r2SCAN gives Zr10Ni4Pt6In6Sb3Te [P1] a formation enthalpy of -0.89 eV atom⁻¹.

r2SCAN gives NaRhP2O7 [P2_1] a ΔE_hull of 0.0 meV/atom, a cohesive energy of the solid of 5.07 eV atom⁻¹ and a density of 3.81 g/cm3.

r2SCAN+U gives Ra2CoF6 [I4/mmm] a ΔE_hull of 0.0 meV/atom, a density of 7.20 g/cm3 and a ΔEf with SOC of -3.534 eV atom⁻¹.

r2SCAN predicts that Ca8Zn6AlCd [Cmmm] has a mean atomic volume of 25.1 Å^3/atom.

r2SCAN predicts that Li4TiO4 [Cmcm] has a percentage change in lattice constant a for a volume change of 1% of 0.33, a Δb/b (%) per 1% ΔV/V of 0.41 and a relative change in cell parameter c (%) for a relative volume change of 1% of 0.26.

r2SCAN predicts that CuIr3O8 [Immm] has a density of 10.17 g/cm3, a decomposition energy (negative if stable) of -3 meV/atom, a cohesive energy of the solid of 4.87 eV atom⁻¹ and a density of states at the Fermi level of 0.50 per eV per atom.

r2SCAN gives YMgZn2 [Fm-3m] a formation enthalpy of -0.36 eV atom⁻¹.

r2SCAN predicts that Y2Cu2P3 [C2/m] has an Im ε_inter at ħω = 0.5 eV of 7.7, an Im ε_inter at ħω = 0.75 eV of 11, an Im ε_inter at ħω = 1 eV of 15, an Im ε_inter at ħω = 1.25 eV of 15, an Im ε_inter at ħω = 1.5 eV of 13 and an Im ε_inter at ħω = 2 eV of 17.

r2SCAN+rVV10 gives Tl3ThBr7 [Cm] a ΔE_hull of 48 meV/atom, a cohesive energy of the solid of 3.55 eV atom⁻¹, a density of 5.93 g/cm3 and a ΔEf with SOC of -1.343 eV atom⁻¹.

r2SCAN predicts that Ba2AgInO4 [P4/mmm] has an ε∞ of 4.45, an ε_ion of 15.2, a refr. index of 2.11, an optical anisotropy Δn of 0.093, an electronic zero-frequency reflectivity R(0) of 0.127 and an electronic polarizability of 19.0 Å³ per formula unit.

HSE06 predicts that Ti2FePdBi2 [I-42d] (pressure: 2.5 GPa) has a mean atomic volume of 18.7 Å^3/atom.

r2SCAN predicts that Ca4Pt [I4_1/amd] has an Im ε_inter at ħω = 0.5 eV of 64, an Im ε_inter at ħω = 0.75 eV of 36, an Im ε_inter at ħω = 1 eV of 36, an Im ε_inter at ħω = 1.25 eV of 20, an Im ε_inter at ħω = 1.5 eV of 13 and an Im ε_inter at ħω = 2 eV of 5.0.